compound & space group & functional & unit cell volume (8 atoms) [Å³] \\
\hline
Zr3Ga & P63/mmc & r2SCAN & 165.2 \\